Laboratory data

In the laboratory, Sr5(PO4)3Cl (apatite, P63/m, Z = 2) shows a unit-cell volume of 606.6 Å³. In the laboratory, CdSe (sphalerite, F-43m, Z = 4) shows a unit-cell volume of 225.2 Å³.